compound, space group, method, Curie-Weiss temperature Θ_CW (4f moments not included) [K]
BaPr2CuO5, P4/mbm, r2SCAN+U, 4.6